First-principles data

## sillimanite (Al$_2$SiO$_5$), (001) facet, outermost layer AlSiO$_2$, subsurface 2 O
r2SCAN results
energy of occupied surface states above the valence band maximum: 0.63 eV
scalar surface stress ½ Tr f (positive if tensile): -2.3 N/m

## (210)-oriented rock-salt barium selenide surface, outermost layer half a layer of BaSe, subsurface BaSe
r2SCAN+rVV10 results
energy of occupied surface states above the valence band maximum: 0.37 eV
scalar surface stress ½ Tr f (positive if tensile): 0.4 N/m

## (100)-oriented KGaCr$_2$O$_8$ surface in C2/m, No. 12, outermost layer O, subsurface O and Cr
r2SCAN results
energy of occupied surface states above the valence band maximum: 0.54 eV
scalar surface stress ½ Tr f (positive if tensile): 0.5 N/m

## (10$\bar{1}$1)-oriented ilmenite-type magnesium metagermanate surface, outermost layer O, subsurface Ge
r2SCAN results
energy of occupied surface states above the valence band maximum: 0.85 eV
depth of empty surface states below the conduction band minimum: 0.22 eV
scalar surface stress ½ Tr f (positive if tensile): -0.1 N/m

## (010)-oriented Bi$_3$InS$_6$ surface in Cmc2$_1$, No. 36, outermost layer 2 S, subsurface S and 3 Bi
r2SCAN+rVV10 results
energy of occupied surface states above the valence band maximum: 0.22 eV
scalar surface stress ½ Tr f (positive if tensile): -0.7 N/m

## SrTi(BO3)2 in R-3, (0001) surface, ending in half a plane of Sr over BO3
r2SCAN results
energy of occupied surface states above the valence band maximum: 0.20 eV
scalar surface stress ½ Tr f (positive if tensile): -3.1 N/m

## Sc$_2$O$_3$ (scandium oxide) in R$\bar{3}$c, No. 167, (10$\bar{1}$1) facet, outermost layer O, subsurface Sc
r2SCAN results
energy of occupied surface states above the valence band maximum: 0.77 eV
scalar surface stress ½ Tr f (positive if tensile): -0.4 N/m

## Na(H$_3$PO$_4$)(HSO$_4$) in P2$_1$, No. 4, (101) facet, outermost layer Na, subsurface H
r2SCAN+rVV10 results
energy of occupied surface states above the valence band maximum: 0.71 eV
scalar surface stress ½ Tr f (positive if tensile): 0.2 N/m